Compound	Symmetry	Case	Theory	Remark	Result
Ba4IrIn	C2/c	-	r2SCAN meta-GGA	-	net spin moment (with spin-orbit coupling) 0.10 μB per formula unit
melilite-type Ca2ZnGe2O7	-	electrons in the conduction band	r²SCAN with spin–orbit coupling	-	Seebeck coefficient at 300 K (doping 1e+18 per cm³) -382 μV/K; Seebeck coefficient at 300 K (doping 1e+19 per cm³) -193 μV/K; Seebeck coefficient at 300 K (doping 1e+20 per cm³) -58 μV/K
Cu6MgO8	Fm-3m	-	r2SCAN meta-GGA	-	wavelength (dip in reflectance) 500 nm; reflectance (dip in reflectance) 24 %
non-crystalline Si68B32 (mass density 2.397 g cm⁻³)	-	-	r²SCAN+rVV10	a learned potential made the glass	Young's modulus 134.271 GPa; mean coordination 4.463; mean bond length 2.144 Å; formation energy 0.317 eV/atom; pressure -0.179 GPa
Pd2Te	Pnma	-	r2SCAN meta-GGA	with spin-orbit coupling	energy above competing phases 33 meV/atom
K3FeAs2	Ibam	-	r²SCAN+rVV10	-	nearest neighbours (Fe–As) 2.48 Å; nearest neighbours (K–K) 3.17 Å; nearest neighbours (K–As) 3.24 Å
Mg2HfPb	P4/mmm	[100], [001] shear strain component = +2.25%	WC	-	density of states within about 0.2 eV of the Fermi level 0.465 states/eV per atom; mean Fermi velocity 5.907 10⁵ m/s
CdSiAs0.5P1.5	I-42d	random alloy	HSE06 hybrid DFT	-	calculated band gap with spin-orbit coupling 1.88 eV
B8 AlAs	-	+2% (0001) biaxial strain	mBEEF	-	density of states within about 0.2 eV of the Fermi level 0.120 states/eV per atom; energy relative to the unstrained cell 8.912 meV/atom; mean in-plane stress, positive in tension 4.018 GPa
IrV3O9	C2/c	(001) surface, ending in half a plane of IrO over O	r²SCAN+U	-	mean surface energy 0.97 J/m²; empty surface states below conduction bottom 0.57 eV; mean tensile surface stress averaged over directions 0.4 N/m
NbRh3Sn2	Imma	-	r2SCAN meta-GGA	-	interband ε2 (0.5 eV) 57; interband ε2 (0.75 eV) 57; interband ε2 (1 eV) 44; interband ε2 (1.25 eV) 31; interband ε2 (1.5 eV) 25; interband ε2 (2 eV) 24
(10-10)-oriented Cu2Al surface	P-3m1	t_film = 14.2 Å	PET-MAD-S 1.6 (machine-learned potential)	doubtful: the cells may differ in a second way, such as a distortion that only some of them made, so their differences needn't come from the stated change	surface energy 1.62 J/m2
BiInS3	Pnma	at 300 K	r²SCAN+rVV10	-	median speed (heat carriers along the worst direction) 1.3 km/s; median lifetime (heat carriers along the worst direction) 26 ps
HfZr2TaN4	P2/m	-	r2SCAN meta-GGA	-	quadrupole coupling size (Ta) 172 MHz; highest NQR line (Ta) 36.1 MHz
Ti3S4Te2	C2/m	-	r²SCAN+D3(BJ)	-	formation energy -1.32 eV/atom
(0001)-oriented NiTe2 surface	P63/mmc	slab: large	r2SCAN meta-GGA	-	adsorption energy of H by r2SCAN 0.58 eV
Mg4CdTe5	P3m1	-	r²SCAN+rVV10	-	lattice thermal conductivity along a at 300 K by the Boltzmann equation in r2SCAN 6.63 W/(m K); lattice thermal conductivity along b at 300 K by the Boltzmann equation in r2SCAN 6.63 W/(m K); lattice thermal conductivity along c at 300 K by the Boltzmann equation in r2SCAN 3.95 W/(m K); free path beyond which half of the heat is carried at 300 K by the Boltzmann equation in r2SCAN 74.5 nm; mean lattice thermal conductivity with one isotope of each element at 300 K by the Boltzmann equation in r2SCAN 5.94 W/(m K); share of the heat-carrying phonons' scattering that is by four-phonon collisions at 300 K by the Boltzmann equation in r2SCAN 20.2 %
CrPa(PO4)2	C2/m	-	r²SCAN+U	-	energy above hull 83 meV/atom; density 5.30 g/cm³; formation energy with spin-orbit coupling -2.758 eV/atom
Cd5ZnSe4Te2	P3m1	-	Stillinger-Weber (force field)	-	lowest optical phonon at the zone centre (negative if imaginary) 27.59 cm⁻¹
CrAsS3	Pnma	-	r²SCAN+rVV10	-	elastic constant (C44) 23.8 GPa; elastic constant (C55) 22.5 GPa; elastic constant (C66) 41.2 GPa
ordered GeTe0.5Se0.5	R3m	-	HSE06 hybrid DFT	-	calculated least direct gap 1.43 eV; calculated band gap with spin-orbit coupling 0.29 eV; calculated least direct gap with spin-orbit coupling 1.34 eV
(100)-oriented LaRhPdGe2 surface	P4/nmm	-	r2SCAN meta-GGA	-	surface energy 1.22 J/m2
Cd2Zn2Se3Te	Pm	[001], [010] shear strain component = +2.25%	DFT (PBEsol)	-	lowest optical phonon at the zone centre (negative if imaginary) 32.84 cm⁻¹
Zn2CoO4	P4122	-	r²SCAN+U and HSE06	-	electronic permittivity 5.90; ionic permittivity 6.29; refractive index 2.43; birefringence 0.065; reflectance below the gap 0.174; electronic polarisability 10.4 Å³ per formula unit